Computed values

HSE06+D3 predicts that AsF<sub>6</sub>IrO<sub>2</sub> [Cmmm] has a largest on-site spin moment of 1.349 Bohr magnetons.
mTASK gives plutonium trichloride [P6<sub>3</sub>/m] a largest on-site spin moment of 5.093 Bohr magnetons.
TM gives ilmenite-type nickel titanate a largest on-site spin moment of 1.598 Bohr magnetons. As measured, it has an ordered moment of 2.25 μB (ilmenite, for Ni).
r2SCAN meta-GGA predicts that LiN<sub>2</sub>U [I4<sub>1</sub>/amd] has a largest on-site spin moment of 1.090 Bohr magnetons.